{"compound": "Ca3Mn2O7", "space_group": "Cmc21", "system": "Cr substituting for Mn, 1 in 8", "method": "GGA-PBEsol", "remark": "not the ground state", "substitution energy E_sub [eV]": -0.3}
{"compound": "chalcopyrite ZnGeAs2", "space_group": "I-42d", "system": "tungsten incorporated on the zinc sublattice, site fraction 1/8", "method": "r2SCAN+rVV10", "substitution energy E_sub [eV]": 3.2}
{"compound": "orthorhombic CaNi2O5", "space_group": "Pmmn", "system": "copper incorporated on the nickel sublattice, site fraction 1/8", "method": "r2SCAN+rVV10", "remark": "doubtful: it includes the strain energy of another functional's geometry", "substitution energy E_sub [eV]": 1.1}
{"compound": "SrCaNI", "space_group": "P-6m2", "system": "Br substituting for I (next to 6 Ca), 1 in 8", "method": "r²SCAN", "substitution energy E_sub [eV]": -0.8}
{"compound": "monoclinic Ba2SrWO6", "space_group": "C2/m", "system": "selenium incorporated on the oxygen sublattice (5-fold site), site fraction 1/24", "method": "r²SCAN", "substitution energy E_sub [eV]": 3.7}
{"compound": "Y4Au3Al", "space_group": "Pmm2", "system": "Cd substituting for Au (site 1 of 3), 1 in 12", "method": "r2SCAN+SOC", "substitution energy E_sub [eV]": 1.4}
{"compound": "BaScAgS2Se", "space_group": "Cmcm", "system": "Cd substituting for Ag, 1 in 6", "method": "r2SCAN+rVV10", "remark": "doubtful", "substitution energy E_sub [eV]": 0.4}
{"compound": "monoclinic Pt4Ni3Al2", "space_group": "C2/m", "system": "cobalt incorporated on the platinum sublattice (next to 4 Al, 4 Ni and 4 Pt), site fraction 1/16", "method": "r2SCAN+rVV10", "remark": "doubtful: the cells may be in different spin or electronic states, so their differences needn't come from the stated change", "substitution energy E_sub [eV]": 0.4}
{"compound": "tetragonal LaRhAl5", "space_group": "P4/mmm", "system": "mercury incorporated on the aluminum sublattice (3-fold site), site fraction 1/20", "method": "r2SCAN+SOC", "remark": "doubtful", "substitution energy E_sub [eV]": 0.7}
{"compound": "orthorhombic Cu2ZnSiS2Te2", "space_group": "Fmm2", "system": "selenium incorporated on the sulfur sublattice, site fraction 1/8", "method": "r²SCAN", "substitution energy E_sub [eV]": 0.3}
{"compound": "tetragonal TaW7", "space_group": "P-4m2", "system": "zirconium incorporated on the tantalum sublattice, site fraction 1/4", "method": "N12", "remark": "doubtful: it includes the strain energy of another functional's geometry", "substitution energy E_sub [eV]": 0.7}
{"compound": "cubic Laves phase TiCo2", "system": "gold incorporated on the cobalt sublattice, site fraction 1/16", "method": "LDA", "remark": "doubtful: it includes the strain energy of another functional's geometry", "substitution energy E_sub [eV]": 1.1}
{"compound": "Rb2Mg3GeP4", "space_group": "C222", "system": "S substituting for P, 1 in 16", "method": "vdW-DF2", "remark": "doubtful: it includes the strain energy of another functional's geometry", "substitution energy E_sub [eV]": -1.7}
{"compound": "monoclinic Bi3SbSe3Te3", "space_group": "Cm", "system": "arsenic incorporated on the bismuth sublattice (site 1 of 3), site fraction 1/12", "method": "r2SCAN+D3(BJ)", "substitution energy E_sub [eV]": 0.8}
{"compound": "PtS", "space_group": "P42/mmc", "system": "Ag substituting for Pt, 1 in 16", "method": "HSE", "remark": "doubtful: it includes the strain energy of another functional's geometry", "substitution energy E_sub [eV]": 1.8}
{"compound": "hexagonal Ta2N", "space_group": "P-31m", "system": "boron incorporated on the nitrogen sublattice (site 2 of 2), site fraction 1/9", "method": "PET-OMAD-S (machine-learned potential)", "substitution energy E_sub [eV]": 1.7}